Computed values

We ran r2SCAN on orthorhombic LaZn<sub>2</sub>AlSi [Imm2, orthorhombic] and found that its formation enthalpy is -0.5 eV atom⁻¹.
We ran r²SCAN + SOC on monoclinic AgRh(SO<sub>4</sub>)<sub>2</sub> [C2/m, monoclinic] and found that its intrinsic carrier concentration at 900 K is 5.5e+16 cm^-3.
We ran r2SCAN on orthorhombic Y<sub>2</sub>Pt<sub>3</sub>Sn<sub>5</sub> [Ibam, orthorhombic] and found that its shortest Pt–Sn bond length is 2.56 Å and its shortest Y–Sn bond length is 3.16 Å.
When amorphous Ta50Ti30La20 oxide is calculated with r²SCAN+rVV10 (remark: a learned potential made the glass; this method failed its lab check; its conductivities tend to be low), the thermal conductivity (Allen-Feldman, 600 K) is 0.910 W/mK.
We ran r2SCAN on orthorhombic HfMoO<sub>4</sub> [Cmmm, orthorhombic] and found that its formation enthalpy is -2.8 eV atom⁻¹.
When CrPt2 [I4/mmm] is calculated with r2SCAN, the calculated bandgap is 0.0 eV.
When tetragonal V<sub>4</sub>SiSb<sub>2</sub> [I4/mcm, tetragonal] is calculated with r²SCAN + SOC, the m<sub>L</sub>(V) with spins along the c direction is -0.012 μB and the V orbital moment for magnetization along the a axis is -0.010 μB.
We ran r²SCAN+U on triclinic Cu<sub>5</sub>O<sub>2</sub>(AsO<sub>4</sub>)<sub>2</sub> [P-1, triclinic] (remark: without scattering by spins) and found that its a-axis lattice thermal conductivity κ<sub>lat</sub> at 300 K (r2SCAN+U, phonon BTE) is 3.56 W/mK, its r2SCAN+U phonon thermal conductivity in the b direction at 300 K from the Boltzmann transport equation is 2.79 W/mK, its κ<sub>ph</sub> ∥ c (300 K, BTE, r2SCAN with Hubbard U) is 2.60 W/mK, its maximum directional κ<sub>L</sub> at 300 K from the r2SCAN+U phonon Boltzmann transport equation is 4.13 W/mK and its κ<sub>l</sub>,avg (300 K, isotopically pure, BTE, r²SCAN+U) is 2.85 W/mK.
When tetragonal SrAuPtSi<sub>2</sub> [I-4m2, tetragonal] is calculated with PBEsol, the minimum optical phonon frequency ω<sub>min</sub> at the Γ point (imaginary modes negative) is 51.34 cm-1, the phonon-limited basal-plane resistivity at 300 K is 41.64 μΩ·cm, the phonon contribution to the c-axis resistivity at 300 K is 26.82 μΩ·cm, the electron-phonon mass enhancement parameter λ is 0.834 and the electron MFP at 300 K is 4.246 nm.
We ran mTASK on SiI3 [R-3] and found that its calculated direct gap E<sub>g</sub>,dir is 4.630 eV.
When I4/mmm Sr2TiO4(001) on I-42m Cu2ZnGeSe4(001) is calculated with r²SCAN+rVV10 with HSE06 band edges, the valence-band offset (Sr<sub>2</sub>TiO<sub>4</sub> minus Cu<sub>2</sub>ZnGeSe<sub>4</sub>) is -1.68 eV and the conduction-band offset (Sr<sub>2</sub>TiO<sub>4</sub> minus Cu<sub>2</sub>ZnGeSe<sub>4</sub>) is 1.06 eV.
We ran HSE06 on a randomly substituted solid solution of Bi<sub>1.429</sub>Sb<sub>2.571</sub>GeTe<sub>7</sub> [P-3m1, trigonal] and found that its calculated bandgap is 0.7 eV.
When cubic cadmium telluride (110) on cubic cadmium sulfide (110) is calculated with r²SCAN+rVV10, the work per unit area to separate the interface into two free surfaces is 0.29 J/m^2, the minimum distance across the interface d<sub>min</sub> is 2.56 Å and the potential step due to the interface dipole is -0.34 eV.
We ran r²SCAN+rVV10 on monoclinic C<sub>12</sub>H<sub>18</sub>BaN<sub>8</sub>O<sub>10</sub> [C2, monoclinic] and found that its stiffness coefficient c<sub>11</sub> is 49.1 GPa, its stiffness coefficient c<sub>12</sub> is 22.1 GPa, its stiffness coefficient c<sub>13</sub> is 29.2 GPa, its stiffness coefficient c<sub>22</sub> is 32.5 GPa, its stiffness coefficient c<sub>23</sub> is 21.1 GPa and its stiffness coefficient c<sub>33</sub> is 38.0 GPa.
When cubic Pb<sub>2</sub>AlTaO<sub>6</sub> [Fm-3m, cubic] (3 GPa) is calculated with GAM, the minimum optical phonon frequency ω<sub>min</sub> at the Γ point (imaginary modes negative) is 39.65 cm-1.
When the 189Os Mössbauer spectrum of Li4OsH6 [R-3c] is calculated with r2SCAN, the Os isomer shift relative to a ¹⁸⁹Ir source is 0.37 mm/s.